- BaMgIn3 (I4mm): r²SCAN unit cell volume (Z = 2) 296.6 Å³
- BaN₂ (I4/mmm): r²SCAN unit cell volume 112.0 Å³, number of formula units Z 2
- NiTe (R3̄m): rev-vdW-DF2 unit cell volume (hexagonal axes, Z = 6) 238.1 Å³
- BaSrZrTiO₆ (Pmm2): MACE-MPA-0+D3(BJ) (machine-learned potential) unit cell volume 138.0 Å³, number of formula units Z 1
- CsNaPo (P4/nmm): vdW-DF-cx unit cell volume (6 atoms) 253.8 Å³, volume per atom 42.29 Å³
- Y3Lu2AlO9 (P31m): GGA-PBE unit cell volume (15 atoms) 198.2 Å³
- Ba₃La (P6̄m2): GGA-PBEsol unit cell volume 196.7 Å³, number of atoms in the cell 4, volume per atom 49.16 Å³
- Sn₂HfS₆ (P3̄m1): PBE+D3(BJ) unit cell volume 199.8 Å³, number of formula units Z 1, volume per atom 22.20 Å³
- ScNbNi6 (P63/mmc): MS2 unit cell volume 192.2 Å³, number of formula units Z 2
- Nb₄Au (Fmmm): GGA-PBEsol unit cell volume 346.1 Å³, number of formula units Z 4
- Tm₂Ni₁₂As₇ (P6̄): r²SCAN unit cell volume 281.0 Å³, number of atoms in the cell 21, volume per atom 13.38 Å³
- BaRhPdAs₂ (I4̄m2): r²SCAN unit cell volume 222.3 Å³, number of atoms in the cell 10
- Fe2TaGa (Fm-3m): r²SCAN unit cell volume 213.0 Å³, number of atoms in the cell 16
- HfTa₂Rh₃Zn₆ (Cmm2): r2SCAN+SOC unit cell volume (24 atoms) 361.2 Å³, volume per atom 15.05 Å³
- Mg2YAs2 (P-3m1): PET-OMat-S (machine-learned potential) unit cell volume 113.2 Å³, number of formula units Z 1, volume per atom 22.65 Å³
- BiScTe₃ (R3m): r2SCAN+rVV10 unit cell volume (hexagonal axes) 484.1 Å³, number of atoms in the cell 15, volume per atom 32.27 Å³
- ScMn₆Sn₄Ge₂ (P6/mmm): r²SCAN unit cell volume (13 atoms) 225.2 Å³
- ordered Mg₀.₂Hg₀.₈Te (I4̄m2): GGA-PBEsol unit cell volume 687.2 Å³, number of atoms in the cell 20
- Cu₁₆Mg₈RuSi₇Se₂₄S₈ (Cm): r2SCANh unit cell volume (128 atoms) 2696 Å³
- Zn₃Hf₂O₇ (Cmc2₁): r²SCAN unit cell volume 543.4 Å³, number of formula units Z 4
- GaInPAs (Pmm2): GGA-PBEsol unit cell volume (4 atoms) 95.79 Å³, volume per atom 23.95 Å³
- HgAs₂O₆ (P3̄1m): GGA-PBEsol unit cell volume 104.5 Å³, number of atoms in the cell 9
- Ta₄VW (Pmma): PET-OMat-S (machine-learned potential) unit cell volume (Z = 2) 205.7 Å³, volume per atom 17.14 Å³
- alpha-quartz SiO₂ (P3₂21): rigid-ion Morse (force field) unit cell volume 114.1 Å³, number of formula units Z 3